DFT results

La4Ru2Ag5 (P2/m) was studied in r²SCAN, where its cell volume equals 268.7 Å³ and its number of atoms in the cell equals 11. InAl2GaO6 (R3) was studied in PBE+D3(BJ), where its cell volume (hexagonal axes, 30 atoms) equals 300.0 Å³ and its volume per atom equals 9.998 Å³. Zn3CdS4 (P-43m) was studied in GGA-PBEsol, where its cell volume equals 163.9 Å³ and its number of atoms in the cell equals 8. TlAgSe (P63/mmc) was studied in r2SCAN+rVV10, where its cell volume equals 153.4 Å³ and its number of formula units Z equals 2. Ba2CrRuO6 (R3m) was studied in r²SCAN, where its cell volume (hexagonal axes, Z = 6) equals 793.2 Å³ and its volume per atom equals 13.22 Å³. TiWNbC3 (P3m1) was studied in HSE, where its cell volume (Z = 1) equals 62.29 Å³ and its volume per atom equals 10.38 Å³. HfCu2P2 (P-3m1) was studied in HSE, where its cell volume equals 77.20 Å³ and its number of formula units Z equals 1. Within HSEsol+SOC, TaRh2 (Cmmm) is found to have a cell volume of 173.2 Å³, a number of formula units Z of 4 and a volume per atom of 14.44 Å³. TiSi2GeO8 (P-1) was studied in GGA-PBEsol, where its cell volume (12 atoms) equals 106.2 Å³ and its volume per atom equals 8.851 Å³. H4PbNCl3 (R3) was studied in r²SCAN, where its cell volume (hexagonal axes) equals 526.6 Å³ and its number of atoms in the cell equals 27. Within MACE-MPA-0 (machine-learned potential), FeRh4 (I4/mmm) (remark: not the ground state) is found to have a cell volume (Z = 2) of 138.7 Å³. Within HSE, TiRu2RhAl2 (P2/m) is found to have a cell volume (6 atoms) of 80.91 Å³. Within r²SCAN, Y2VPt9 (P4/mmm) is found to have a cell volume of 196.6 Å³ and a number of atoms in the cell of 12. Within r²SCAN, SrNiF4 (Cmc2_1) is found to have a cell volume (24 atoms) of 319.9 Å³. Within r²SCAN, Bi3Ge3O11 (Pn-3) is found to have a cell volume of 763.0 Å³ and a number of formula units Z of 4. Mg2C (Fm-3m) was studied in WC, where its cell volume equals 159.6 Å³ and its number of formula units Z equals 4.